formula; symmetry; case; method; result
HgAsP; #8; -; rVV10; volume 26.1 Å³ per atom
Pb5S2Se3; #139; -; mBEEF; volume 28.4 Å³ per atom
LaMg4Pd; #51; (100) surface plane, half a layer of Mg termination above Mg and LaMgPd; DFT-r2SCAN; outer atoms move out from slab middle (Mg) -0.12 Å
tetragonal gadolinium niobate; -; -; N12; largest spin moment on one atom 6.752 μB